At the r²SCAN+rVV10 shifted to the HSE06 gap level, C$_{5}$H$_{6}$N$_{2}$O$_{4}$ (C2/c) shows a photon energy at which the direct absorption coefficient reaches 1 μm⁻¹ of 4.87 eV, a computed excess of the optical onset over the energy gap of 0.02 eV, a photon energy at which the direct absorption coefficient reaches 10 μm⁻¹ of 5.03 eV, a 589 nm absorption coefficient due to k-conserving transitions of 0.00 per μm and a photovoltaic efficiency limit of a 0.5 μm film from direct optical transitions of 0.0 %.

At the r²SCAN shifted to the HSE06 gap level, cesium octafluororhenate(VII) (CsReF$_{8}$) (P4/nmm) shows a photon energy at which the direct absorption coefficient reaches 1 μm⁻¹ of 4.13 eV, a computed excess of the optical onset over the energy gap of 0.43 eV, a photon energy at which the direct absorption coefficient reaches 10 μm⁻¹ of 4.80 eV, a 589 nm absorption coefficient due to k-conserving transitions of 0.00 per μm and a photovoltaic efficiency limit of a 0.5 μm film from direct optical transitions of 0.0 %.

According to PBEsol+DMFT at 600 K with a fixed double counting, paramagnetic, Ti4Ni2C (Fd-3m) (double counting: fixed, bands: pbesol, kelvin: 600) has a charge gap of the paramagnetic DMFT solution of 0.0 eV, a correlation-induced mass enhancement calculated with DMFT of 1.24, a γ$_{DMFT}$ per f.u. of 20.8 mJ/(mol K²), a maximum persistent local magnetic moment along one axis in the paramagnetic state (DMFT) of 0.17 Bohr magnetons and a maximum root-mean-square z component of the instantaneous local moment in DMFT of 1.66 Bohr magnetons.

At the r2SCAN level, SiGe (R-3m) (+2% biaxial strain in the (11-20) plane) shows a wavenumber of the lowest-lying optical phonon at the Brillouin zone centre (negative if imaginary) of 61.15 cm^-1.

At the r2SCAN level, the (213) face of CuAlSn$_{2}$As$_{4}$ (I$\bar{4}$2m) shows a surface formation energy of 0.82 J m⁻².

At the r²SCAN+rVV10 level, K2NpGeS4 (P2/m) shows an electron band mass of 8.60 m0.

At the r2SCAN level, Sc$_{4}$PdAu$_{3}$ (Pmmm) (remark: metallic, and in good metals electrons carry most of the heat) shows a B/G ratio of 2.99, a longitudinal sound velocity of 4.21 km s⁻¹, a shear sound velocity of 2.03 km s⁻¹, a v$_{m}$ of 2.28 km s⁻¹, a Debye temperature θ$_{D}$ of 254 K and a κ$_{ph}$,min of 0.65 W/(m·K).

According to PBEsol, HfSb2 (P4/nmm) has a wavenumber of the lowest-lying optical phonon at the Brillouin zone centre (negative if imaginary) of 56.79 cm^-1.

At the HSE06 level, SrMnF4 (I4/mcm) shows a computed bandgap of 5.08 eV.

At the PET-OMAD-S (machine-learned potential) level, Pb$_{2}$HfS$_{4}$ (Pbam) shows an arithmetic mean of the Voigt and Reuss shear moduli of 20.90 GPa, a Young's modulus (Voigt–Reuss–Hill average) of 54.45 GPa, a Poisson's ratio (Hill) of 0.302, an aggregate compressional wave velocity V$_{P}$ of 3.210 km s⁻¹, a v$_{t}$ (polycrystal) of 1.708 km s⁻¹ and a Debye temperature Θ$_{D}$ from the average sound velocity of 197.3 K.

According to r2SCAN, BaSr2CaNi (P4/mmm) has a net magnetization of 0.00 μB/atom.

According to r²SCAN+rVV10 shifted to the HSE06 gap, CsAgZnCl5 (C2/c) has a n(0) of 2.35, a high-frequency dielectric constant of 5.53, a RI at 589 nm of 1.57, an optical birefringence (λ → ∞) of 1.381, a birefringence at 589 nm of 1.613 and a photon energy at which the direct absorption coefficient reaches 1 μm⁻¹ of 1.41 eV.